DFT results

1. NbCoIrZn(110) surface (#216), outermost layer NbCoIrZn, subsurface NbCoIrZn: r2SCAN meta-GGA μ_loc (topmost Co atoms) 1.68 Bohr magnetons
2. iron thiochromite(40-1) surface (#12), outermost layer S, subsurface Cr: r2SCAN meta-GGA μ_loc (topmost Cr atoms) 2.67 Bohr magnetons, μ_loc (topmost Fe atoms) 3.20 Bohr magnetons
3. KGdMo2O8 (P-1), (001) surface, ending in K over O: r2SCAN meta-GGA μ_loc (topmost Gd atoms) 6.86 Bohr magnetons
4. Co2V2O5(SeO3)2(102) surface (#11), outermost layer O, subsurface O, 3 O, O4Se, Co2V2O2 and Se: r²SCAN+U μ_loc (topmost Co atoms) 2.54 Bohr magnetons
5. Ba3Gd4O9(0001) surface (#155), outermost layer Gd, subsurface 3 O: r2SCAN meta-GGA μ_loc (topmost Gd atoms) 6.72 Bohr magnetons
6. natrochalcite-type NaCo2Mo2O10H3(001) surface, outermost layer O, subsurface a half-occupied layer of Na and Mo: r²SCAN+U μ_loc (topmost Co atoms) 2.60 Bohr magnetons
7. VMn(110) surface (#221), outermost layer VMn, subsurface VMn: r2SCAN meta-GGA μ_loc (topmost V atoms) 2.26 Bohr magnetons, μ_loc (topmost Mn atoms) 3.33 Bohr magnetons
8. GdCuAs2(100) surface (#129), outermost layer GdCuAs2, subsurface GdCuAs2: r2SCAN meta-GGA μ_loc (topmost Gd atoms) 7.05 Bohr magnetons
9. vanadium digermanide(0001) surface (#180), outermost layer VGe2, subsurface VGe2: r2SCAN meta-GGA μ_loc (topmost V atoms) 1.85 Bohr magnetons
10. Y2MnSe4(111) surface (#227), outermost layer a half-occupied layer of Y, subsurface Mn: r²SCAN+rVV10 μ_loc (topmost Mn atoms) 4.25 Bohr magnetons
11. Mn5Sn7 (I4mm), (110) surface, ending in half a plane of Sn over Sn: r2SCAN meta-GGA μ_loc (topmost Mn atoms) 3.90 Bohr magnetons
12. GdPt4In (F-43m), (100) surface, ending in half a plane of Gd over 2 Pt: r2SCAN meta-GGA μ_loc (topmost Gd atoms) 7.03 Bohr magnetons
13. Ca3MnFe2O8 (P21), (100) surface, ending in half a plane of O over O: r²SCAN+U μ_loc (topmost Fe atoms) 3.67 Bohr magnetons, μ_loc (topmost Mn atoms) 2.42 Bohr magnetons